First-principles data

When GaPOS3 (P1) is calculated with r²SCAN, the stiffness matrix element C45 is 2.9 GPa, the stiffness matrix element C46 is 3.4 GPa and the stiffness matrix element C56 is -2.1 GPa.
When Rb6Si2O7 (P21/c, no. 14) is calculated with r²SCAN, the stiffness matrix element C11 is 62.5 GPa, the stiffness matrix element C12 is 29.8 GPa, the stiffness matrix element C13 is 27.5 GPa, the stiffness matrix element C22 is 78.2 GPa, the stiffness matrix element C23 is 32.5 GPa and the stiffness matrix element C33 is 61.1 GPa.
We ran r2SCAN+rVV10 on C18H20N2O14S2 (P-1, no. 2) and found that its stiffness matrix element C24 is 3.5 GPa, its stiffness matrix element C25 is 1.8 GPa, its stiffness matrix element C26 is 0.0 GPa, its stiffness matrix element C34 is -1.6 GPa, its stiffness matrix element C35 is 3.2 GPa and its stiffness matrix element C36 is -0.5 GPa.
When ErCuS2 (Pnma) is calculated with r²SCAN, the stiffness matrix element C11 is 118 GPa, the stiffness matrix element C12 is 49.0 GPa, the stiffness matrix element C13 is 63.5 GPa, the stiffness matrix element C22 is 141 GPa, the stiffness matrix element C23 is 51.2 GPa and the stiffness matrix element C33 is 142 GPa.
We ran r2SCAN+rVV10 on C14H14AgN5O3 (P2/c, no. 13) (remark: elastically unstable) and found that its stiffness matrix element C11 is 33.3 GPa, its stiffness matrix element C12 is 16.8 GPa, its stiffness matrix element C13 is 18.4 GPa, its stiffness matrix element C22 is 18.5 GPa, its stiffness matrix element C23 is 8.2 GPa and its stiffness matrix element C33 is 30.9 GPa.
When BaCa2Au3 (Cmmm) is calculated with r²SCAN, the stiffness matrix element C11 is 75.4 GPa, the stiffness matrix element C12 is 34.7 GPa, the stiffness matrix element C13 is 34.3 GPa, the stiffness matrix element C22 is 73.5 GPa, the stiffness matrix element C23 is 33.4 GPa and the stiffness matrix element C33 is 67.3 GPa.
When Pd6Au2Zn (C2/m, no. 12) is calculated with r²SCAN, the stiffness matrix element C44 is 71.4 GPa, the stiffness matrix element C55 is 41.2 GPa, the stiffness matrix element C66 is 68.8 GPa, the stiffness matrix element C15 is 20.5 GPa, the stiffness matrix element C25 is 1.3 GPa and the stiffness matrix element C35 is -23.6 GPa.
We ran r²SCAN on CuSbF7 (Imma, no. 74) and found that its stiffness matrix element C44 is 11.6 GPa, its stiffness matrix element C55 is 11.7 GPa and its stiffness matrix element C66 is 10.8 GPa.
When ScAsO3 (R3m) is calculated with r²SCAN, the stiffness matrix element C11 is 189 GPa, the stiffness matrix element C12 is 109 GPa, the stiffness matrix element C13 is 57.1 GPa, the stiffness matrix element C33 is 96.4 GPa, the stiffness matrix element C44 is 23.8 GPa and the stiffness matrix element C14 is 2.6 GPa.
When AgZnPS4 (Pna21, no. 33) is calculated with r²SCAN, the stiffness matrix element C11 is 65.3 GPa, the stiffness matrix element C12 is 31.0 GPa, the stiffness matrix element C13 is 20.0 GPa, the stiffness matrix element C22 is 69.6 GPa, the stiffness matrix element C23 is 25.6 GPa and the stiffness matrix element C33 is 85.6 GPa.
When ZnCrN2 (I-42d, no. 122) is calculated with r²SCAN, the stiffness matrix element C11 is 246 GPa, the stiffness matrix element C12 is 145 GPa, the stiffness matrix element C13 is 155 GPa, the stiffness matrix element C33 is 260 GPa, the stiffness matrix element C44 is 103 GPa and the stiffness matrix element C66 is 91.7 GPa.
We ran r2SCAN+rVV10 on K2LaCl5 (Pnma, no. 62) and found that its stiffness matrix element C44 is 18.0 GPa, its stiffness matrix element C55 is 9.7 GPa and its stiffness matrix element C66 is 15.3 GPa.
When MnAu2(CN)8·8H2O (P-1) is calculated with r2SCAN+rVV10, the stiffness matrix element C11 is 19.4 GPa, the stiffness matrix element C12 is 11.6 GPa, the stiffness matrix element C13 is 15.5 GPa, the stiffness matrix element C22 is 23.4 GPa, the stiffness matrix element C23 is 16.6 GPa and the stiffness matrix element C33 is 66.9 GPa.
When Cs4Fe2O5 (C2/c) is calculated with r2SCAN+U, the stiffness matrix element C11 is 44.7 GPa, the stiffness matrix element C12 is 21.8 GPa, the stiffness matrix element C13 is 32.8 GPa, the stiffness matrix element C22 is 71.2 GPa, the stiffness matrix element C23 is 21.8 GPa and the stiffness matrix element C33 is 51.5 GPa.
We ran r2SCAN+rVV10 on BaMnSe3 (C2/c, no. 15) and found that its stiffness matrix element C44 is 0.6 GPa, its stiffness matrix element C55 is 10.3 GPa, its stiffness matrix element C66 is 22.6 GPa, its stiffness matrix element C15 is -0.1 GPa, its stiffness matrix element C25 is -0.2 GPa and its stiffness matrix element C35 is 10.4 GPa.
When BaFe2Se3 (Pmc21, no. 26) is calculated with r2SCAN+rVV10 and PBEsol+U, the stiffness matrix element C11 is 87.5 GPa, the stiffness matrix element C12 is 34.2 GPa, the stiffness matrix element C13 is 27.8 GPa, the stiffness matrix element C22 is 61.8 GPa, the stiffness matrix element C23 is 26.3 GPa and the stiffness matrix element C33 is 49.5 GPa.
When AgCu2O4 (P-1, no. 2) is calculated with r²SCAN, the stiffness matrix element C11 is 67.1 GPa, the stiffness matrix element C12 is 91.2 GPa, the stiffness matrix element C13 is 53.4 GPa, the stiffness matrix element C22 is 173 GPa, the stiffness matrix element C23 is 81.0 GPa and the stiffness matrix element C33 is 196 GPa.
When La2IrZn2 (C2/m, no. 12) is calculated with r²SCAN, the stiffness matrix element C11 is 76.0 GPa, the stiffness matrix element C12 is 54.4 GPa, the stiffness matrix element C13 is 41.1 GPa, the stiffness matrix element C22 is 94.2 GPa, the stiffness matrix element C23 is 55.9 GPa and the stiffness matrix element C33 is 98.2 GPa.
We ran r²SCAN on Rh4Ge3P (Pm, no. 6) and found that its stiffness matrix element C44 is 91.5 GPa, its stiffness matrix element C55 is 94.7 GPa, its stiffness matrix element C66 is 84.0 GPa, its stiffness matrix element C15 is 10.7 GPa, its stiffness matrix element C25 is 3.1 GPa and its stiffness matrix element C35 is 2.2 GPa.
We ran r²SCAN on VMo2B2 (P4/mbm, no. 127) and found that its stiffness matrix element C11 is 591 GPa, its stiffness matrix element C12 is 152 GPa, its stiffness matrix element C13 is 175 GPa, its stiffness matrix element C33 is 574 GPa, its stiffness matrix element C44 is 221 GPa and its stiffness matrix element C66 is 182 GPa.
We ran r²SCAN on NaUVO6 (P21/c, no. 14) and found that its stiffness matrix element C44 is 42.6 GPa, its stiffness matrix element C55 is 14.0 GPa, its stiffness matrix element C66 is 15.7 GPa, its stiffness matrix element C15 is -16.2 GPa, its stiffness matrix element C25 is -12.0 GPa and its stiffness matrix element C35 is -23.0 GPa.
When K2Pb(SO4)2 (R-3m, no. 166) is calculated with r²SCAN, the stiffness matrix element C11 is 81.1 GPa, the stiffness matrix element C12 is 39.7 GPa, the stiffness matrix element C13 is 27.9 GPa, the stiffness matrix element C33 is 78.4 GPa, the stiffness matrix element C44 is 23.9 GPa and the stiffness matrix element C14 is -5.4 GPa.
We ran r²SCAN on Hf2NiGeSi (C2/m) and found that its stiffness matrix element C11 is 259 GPa, its stiffness matrix element C12 is 143 GPa, its stiffness matrix element C13 is 119 GPa, its stiffness matrix element C22 is 255 GPa, its stiffness matrix element C23 is 107 GPa and its stiffness matrix element C33 is 263 GPa.
When C4H4Li2O6 (C2221, no. 20) is calculated with r2SCAN+rVV10, the stiffness matrix element C11 is 87.4 GPa, the stiffness matrix element C12 is 38.5 GPa, the stiffness matrix element C13 is 26.9 GPa, the stiffness matrix element C22 is 53.4 GPa, the stiffness matrix element C23 is 18.4 GPa and the stiffness matrix element C33 is 34.8 GPa.